Computed values

S$_3$SrV (P6$_3$/mmc, No. 194)
functional: DFT (LDA)
remark: another spin order may be lower
net moment: 0.70 μB/formula unit

FePRu (Pnma, No. 62)
functional: DFT-r2SCAN
net moment m per formula unit: 3.01 Bohr magnetons

Ba$_3$Cd$_2$O$_3$S$_2$ (R3m, No. 160)
functional: DFT-r2SCAN
net magnetisation: 0.00 μB per formula unit

CrMn$_2$N$_5$Ti$_2$ (Cm, No. 8)
functional: r2SCAN+rVV10
total spin moment per formula unit: 0.00 μB

Pd$_{13}$Tl$_3$ (Pmm2, No. 25)
functional: DFT-r2SCAN
total spin moment: 0.00 μB/formula unit

CCaI$_3$NS (P$\bar{1}$, No. 2)
functional: r2SCAN+rVV10
total spin moment per formula unit: 0.00 μB

O$_3$Sr$_5$ (Cmcm, No. 63)
functional: DFT-r2SCAN
total spin moment: 0.1 μB per formula unit

MgCd3S4 (I-42m)
functional: r2SCAN+rVV10
total magnetic moment: 0.00 μB/formula unit

InPd (Pm$\bar{3}$m, No. 221)
functional: DFT (LDA)
magnetic moment: 0.00 μB/formula unit

As$_4$Au$_{10}$P$_8$PdTl$_6$Zn (Pm, No. 6)
functional: DFT (LDA)
magnetic moment per formula unit: 0.00 μB

Pr$_2$S$_7$Si$_2$ (P2$_1$/c, No. 14)
functional: DFT-r2SCAN
remark: 4f moments left out
magnetic moment: 0.00 μB/formula unit

Al$_4$B$_2$Mo$_3$ (C2, No. 5)
functional: DFT-r2SCAN
magnetic moment: 0.00 μB/formula unit

In$_4$Se$_3$Te$_2$ (P$\bar{3}$m1, No. 164)
functional: rev-vdW-DF2
magnetic moment per formula unit: 0.00 μB

CrP$_8$Ti (C2, No. 5)
functional: vdW-DF2
magnetic moment: 0.37 μB per formula unit

TiBr2I (Cmcm)
functional: DFT (LDA)
remark: doubtful: the cell's symmetry or starting geometry may have kept it from a lower structure
magnetic moment per formula unit: 0.12 μB

WCl$_4$ (tungsten tetrachloride) (C2/m, No. 12)
functional: DFT-r2SCAN
net magnetic moment: 0.00 μB/formula unit

EuGe$_2$Ir (R$\bar{3}$m, No. 166)
functional: DFT-HSE06
remark: another spin order may be lower
magnetic moment: 6.73 μB per formula unit

Ag$_8$AuGa$_7$Mg$_{15}$S$_{32}$Ti (P1, No. 1)
functional: r2SCANh
net moment per formula unit: 0.00 μB

CaMn$_3$O$_9$Sr$_2$ (Fmm2, No. 42)
functional: DFT-r2SCAN
remark: another spin order may be lower
magnetic moment: 9.04 μB/formula unit

β-Li2ZrCl6 (C2/m)
functional: DFT-r2SCAN
magnetic moment: 0.00 μB/formula unit

BrCl$_4$GaMn (C2/m, No. 12)
functional: r2SCAN+U+rVV10
magnetic moment per formula unit: 0.00 μB

CdMgPd$_2$ (P4/mmm, No. 123)
functional: DFT-r2SCAN
total magnetic moment: 0.00 μB per formula unit

IrMn$_7$ (I4/mmm, No. 139)
functional: AM05
remark: another spin order may be lower
total magnetic moment per formula unit: 20.23 μB

Bi$_3$C$_7$Cs (Pc, No. 7)
functional: DFT-r2SCAN
net magnetic moment: 0.00 μB/formula unit

CoNi$_2$ (Cmcm, No. 63)
functional: DFT-r2SCAN
total magnetic moment per formula unit: 3.35 μB

Hf$_2$Si$_2$Zr (P4/mbm, No. 127)
functional: DFT-r2SCAN
total magnetic moment: 0.00 μB per formula unit

B$_2$K$_3$O$_6$Y (Pnnm, No. 58)
functional: DFT-r2SCAN
net moment m per formula unit: 0.00 Bohr magnetons

Co$_4$GeLa$_2$N$_2$Si (Amm2, No. 38)
functional: DFT-r2SCAN
remark: another spin order may be lower
total spin moment per formula unit: 4.77 μB

Na$_2$NiS$_4$V (P$\bar{1}$, No. 2)
functional: DFT-r2SCAN
magnetic moment per formula unit: 0.00 μB

lacunar spinel GaSe$_8$V$_4$ (F$\bar{4}$3m, No. 216)
functional: r2SCANh
magnetic moment: 7.00 μB per formula unit

MgMnSTe (P4/mmm, No. 123)
functional: vdW-DF-cx
remark: not the ground state
net magnetic moment: 4.57 μB per formula unit

Cu$_3$VTe$_4$ (copper vanadium telluride) (P$\bar{4}$3m, No. 215)
functional: DFT-HSE06
net magnetic moment: 0.00 μB per formula unit